Within DFT-HSE06, CrRu3P2 (Pmc2_1, #26) is found to have a calculated band gap of 0.00 eV.